Calculated properties

formula & space group & case & method & result & observed \\
\hline
orthorhombic CdEu$_2$P$_2$ & Cmc2$_1$, No. 36 & - & r2SCAN+rVV10 & energy above hull 0.0 meV/atom; cohesive energy 3.78 eV/atom; states at Fermi level 0.12 per eV per atom; unenhanced Sommerfeld coefficient 1.40 mJ/(mol K²); density 6.40 g/cm³ & - \\
trigonal RhMnAsO$_6$ & P$\bar{3}$1c, No. 163 & - & r2SCAN+U & energy above hull 93 meV/atom; states at Fermi level 0.41 per eV per atom; unenhanced Sommerfeld coefficient 8.73 mJ/(mol K²); density 5.92 g/cm³ & - \\
monoclinic Zn$_4$Cu$_2$Ni$_3$ & C2/m, No. 12 & - & r²SCAN & energy above hull 54 meV/atom; cohesive energy 3.22 eV/atom; states at Fermi level 0.40 per eV per atom; unenhanced Sommerfeld coefficient 8.55 mJ/(mol K²); density 8.84 g/cm³ & - \\
monoclinic In$_2$RuY$_8$ & C2/m, No. 12 & - & r²SCAN & energy above hull 61 meV/atom; cohesive energy 4.34 eV/atom; states at Fermi level 0.71 per eV per atom; unenhanced Sommerfeld coefficient 18.4 mJ/(mol K²); density 5.59 g/cm³ & - \\
monoclinic Au$_4$Mg$_7$Ca$_3$ & C2/m, No. 12 & - & r²SCAN & energy above hull 23 meV/atom; cohesive energy 2.82 eV/atom; states at Fermi level 0.45 per eV per atom; unenhanced Sommerfeld coefficient 14.8 mJ/(mol K²); density 5.60 g/cm³; formation energy with spin-orbit coupling -0.559 eV/atom & - \\
La4PBr5 & C2/m & - & r2SCAN+rVV10 & energy above hull 9 meV/atom; cohesive energy 4.79 eV/atom; states at Fermi level 0.35 per eV per atom; unenhanced Sommerfeld coefficient 8.2 mJ/(mol K²); density 5.05 g/cm³ & - \\
orthorhombic Ti$_3$S$_4$ & Cmmm, No. 65 & - & r²SCAN & energy above hull 75 meV/atom; cohesive energy 5.28 eV/atom; states at Fermi level 0.58 per eV per atom; unenhanced Sommerfeld coefficient 9.66 mJ/(mol K²); density 3.77 g/cm³ & Ti3S4 (phase not stated): density = 3.75 g/cm³ \\
TlCu2TeSe & I4mm & - & r²SCAN & energy above hull 0.0 meV/atom; cohesive energy 3.20 eV/atom; states at Fermi level 0.27 per eV per atom; unenhanced Sommerfeld coefficient 3.20 mJ/(mol K²); density 7.72 g/cm³; formation energy with spin-orbit coupling -0.241 eV/atom & - \\
mixed-valence perovskite CsAuBr3 & - & - & r2SCAN+rVV10 & vibrational entropy (50 K) 68.0 J/(mol K); vibrational entropy (100 K) 133.5 J/(mol K); vibrational entropy (200 K) 212.0 J/(mol K); vibrational entropy (298 K) 260.5 J/(mol K); vibrational entropy (600 K) 346.5 J/(mol K); vibrational entropy (1000 K) 410.0 J/(mol K) & - \\
LaMgGa & Pnma & - & r²SCAN & energy above hull 62 meV/atom; cohesive energy 3.31 eV/atom; states at Fermi level 0.24 per eV per atom; unenhanced Sommerfeld coefficient 1.71 mJ/(mol K²); density 5.05 g/cm³ & - \\
MoRu3 & P63/mmc & on the lattice of MoCo3 & PBEsol+DMFT & electronic heat capacity coefficient γ 8.500 mJ/(mol K²) & - \\
Sr23SiO24 & Pm & - & r2SCAN, harmonic & ratio of the lowest phonon gap's upper edge to its lower (1 if there is no gap) by r2SCAN 1.06; zero-point energy by r2SCAN 42.6 meV per atom; vibrational entropy at 298 K by r2SCAN 1315 J/(mol K) & - \\
orthorhombic Ni$_5$Co$_6$Fe & Immm, No. 71 & - & r²SCAN & energy above hull 46 meV/atom; cohesive energy 4.70 eV/atom; states at Fermi level 0.85 per eV per atom; unenhanced Sommerfeld coefficient 24.0 mJ/(mol K²); density 9.04 g/cm³ & - \\
LuBi2O4Cl & P4/mmm & - & r²SCAN & vibrational entropy (50 K) 24.8 J/(mol K); vibrational entropy (100 K) 73.6 J/(mol K); vibrational entropy (200 K) 156.8 J/(mol K); vibrational entropy (298 K) 220.0 J/(mol K); vibrational entropy (600 K) 347.2 J/(mol K); vibrational entropy (1000 K) 446.4 J/(mol K) & - \\
orthorhombic PdNi$_3$Hf$_4$ & Pmm2, No. 25 & - & r²SCAN & energy above hull 24 meV/atom; cohesive energy 5.97 eV/atom; states at Fermi level 0.59 per eV per atom; unenhanced Sommerfeld coefficient 11.12 mJ/(mol K²); density 12.42 g/cm³; formation energy with spin-orbit coupling -0.534 eV/atom & - \\
Cu2AuSiSe4 & I-42m & - & r²SCAN & energy above hull 57 meV/atom; cohesive energy 3.52 eV/atom; states at Fermi level 0.77 per eV per atom; unenhanced Sommerfeld coefficient 14.64 mJ/(mol K²); density 6.39 g/cm³; formation energy with spin-orbit coupling -0.267 eV/atom & - \\